compound  symmetry  theory  remark  result
Cu2WSe4  I-42m  r2SCAN + spin-orbit coupling  The undoped crystal's own electrons and holes change the coefficient by 10 μV/K or more up to 10¹⁸ per cm³ at 900 K, and the second set's often at heavier doping and lower temperature too. Those values hang on the gap, and on giving electrons and holes the same relaxation time. r2SCAN usually makes a gap too narrow. HSE06 gives these bands a gap of 1.89 eV  a-axis Seebeck coefficient α_a (undoped, T = 900 K) 520 uV/K; intrinsic Seebeck coefficient along the c axis at 900 K 58 uV/K
Cd2ZnO3  Imm2, No. 44  r2SCAN + spin-orbit coupling  The undoped crystal's own electrons and holes change the coefficient by 10 μV/K or more up to 10¹⁸ per cm³ at 300 K, up to 10²⁰ at 600 K and up to 10²⁰ at 900 K, and the second set's often at heavier doping and lower temperature too. Those values, of which some even have their sign reversed, hang on the gap, and on giving electrons and holes the same relaxation time. r2SCAN usually makes a gap too narrow. HSE06 gives these bands a gap of 1.25 eV  Seebeck coefficient at zero doping and T = 300 K -296 uV/K; Seebeck coefficient at zero doping and T = 600 K -146 uV/K; Seebeck coefficient at zero doping and T = 900 K -107 uV/K